Values from experiment

Task: give the experimental result for YbFe4P12 (Im-3, filled skutterudite, approximate, C/T diverging below about 8 K).
Answer: Sommerfeld coefficient 299 mJ/(mol K²)

Q: What Sommerfeld coefficient has been measured for CeFeGe3 (I4mm, BaNiSn3 type, heavy fermion)?
A: 150 mJ/(mol K²).

Q: What Sommerfeld coefficient has been measured for TiS2 (metallic, degenerate sample)?
A: 0.81 mJ/(mol K²).

Task: give the experimental result for Cu3Au (disordered).
Answer: Sommerfeld coefficient 2.72 mJ/(mol K²)

Q: What Sommerfeld coefficient has been measured for UAl2Si2 (Pm-3m, Cu3Au type, low-temperature C/T, lowest T or extrapolated to 0 K)?
A: 27.9 mJ/(mol K²).

Task: give the experimental result for CeSn3.02.
Answer: Sommerfeld coefficient 65.5 mJ/(mol K²)

Q: What Sommerfeld coefficient has been measured for Nb0.7Ta0.3?
A: 6.95 mJ/(mol K²).

Task: give the experimental result for CeS1.457 (I-43d, Th3P4 type, high-temperature value, from above the magnetic transition).
Answer: Sommerfeld coefficient 11.3 mJ/(mol K²)

Q: What Sommerfeld coefficient has been measured for Os (hcp)?
A: 2.35 mJ/(mol K²).

Task: give the experimental result for CeCu2Si2 (heavy fermion).
Answer: Sommerfeld coefficient 1100 mJ/(mol K²)

Task: give the experimental result for Ca (rough value).
Answer: Sommerfeld coefficient 2.72 mJ/(mol K²)

Q: What Sommerfeld coefficient has been measured for Cd2Re2O7 (α-pyrochlore)?
A: 30.2 mJ/(mol K²).

Task: give the experimental result for PdH0.88 (approximate, 1.2 to 4.2 K).
Answer: Sommerfeld coefficient 1.5 mJ/(mol K²)

Q: What Sommerfeld coefficient has been measured for Al (low-temperature linear term, rough value)?
A: 1.26 mJ/(mol K²).

Q: What Sommerfeld coefficient has been measured for HfV2 (Laves phase)?
A: 65.1 mJ/(mol K²).

Task: give the experimental result for Al.
Answer: Sommerfeld coefficient 1.23 mJ/(mol K²)

Q: What Sommerfeld coefficient has been measured for Co?
A: 4.4 mJ/(mol K²).

Q: What Sommerfeld coefficient has been measured for CeCoIn5 (C/T at 2.3 K, 2.3 K)?
A: 300.3 mJ/(mol K²).

Q: What Sommerfeld coefficient has been measured for UAu2Al (Pnma, YPd2Si type, low-temperature C/T, lowest T or extrapolated to 0 K)?
A: 102 mJ/(mol K²).

Task: give the experimental result for UPtSn (F-43m, MgAgAs type, low-temperature C/T, lowest T or extrapolated to 0 K).
Answer: Sommerfeld coefficient 11.01 mJ/(mol K²)

Task: give the experimental result for CeCu2Si2 (heavy-fermion, low temperature).
Answer: Sommerfeld coefficient 1000 mJ/(mol K²)

Task: give the experimental result for CeAl2 (C/T far below Néel temperature).
Answer: Sommerfeld coefficient 120 mJ/(mol K²)

Task: give the experimental result for NbC0.95 (Fm-3m, B1 (NaCl type)).
Answer: Sommerfeld coefficient 2.59 mJ/(mol K²)

Q: What Sommerfeld coefficient has been measured for Pd (Fm-3m, fcc)?
A: 9.4 mJ/(mol K²).